Compound & Space group & Theory & Result \\
\hline
KBiMn$_2$Cl$_8$ & P$\bar{1}$ & r²SCAN+U+rVV10 & unit cell volume (12 atoms) 324.8 Å³ \\
Ga$_2$PSb & P3m1 & DFT-PBE & unit cell volume 101.0 Å³; number of formula units Z 1; volume per atom 25.26 Å³ \\